{"formula": "CaFe2PdO5", "sg": "P4/mbm", "xc": "r²SCAN", "formation energy [eV/atom]": -1.70}
{"formula": "cubic OsSi", "sg": "P2₁3", "case": "at the lattice parameters of CoSi", "xc": "GGA-PBEsol", "mean nearest-neighbour distance [Å]": 2.283, "⟨d⟩ from the Os site to its 13 NNs [Å]": 2.510}
{"formula": "cubic CsFe(CN)₃", "sg": "Fm-3m", "case": "(100) slab, non-spin-polarized", "xc": "r2SCAN+rVV10", "remark": "may be polar", "surface energy γ [J/m2]": 0.70}
{"formula": "hexagonal NaBaSb", "sg": "P6₃/mmc", "xc": "r2SCAN+rVV10", "D_calc [g/cc]": 4.53, "signed distance to the hull of all other phases (positive above) [meV/atom]": 38, "E_coh [eV/atom]": 3.08}
{"formula": "RaSrAs2", "sg": "P63/mmc", "xc": "HSE", "calculated bandgap energy [eV]": 0.38}
{"formula": "trigonal B₃AsSe₆", "sg": "P31m", "xc": "an independent-particle absorption spectrum (r2SCAN, shifted to HSE06's gap)", "589 nm birefringence": 0.580, "optical constant n at 589 nm": 3.06, "calculated offset of the absorption edge above Eg [eV]": 0.43}
{"formula": "orthorhombic K₂HgTiO₄", "sg": "Amm2", "xc": "r²SCAN", "volume [A^3/atom]": 16.1}
{"formula": "tetragonal SiGeC₂", "sg": "P-4m2", "case": "As-on-C substitution (next to 4 Si), 1/16 substitution", "xc": "r²SCAN", "calculated largest energy gap near the Fermi level [eV]": 0.801, "calculated energy separation between the highest filled and lowest empty states [eV]": 0.000}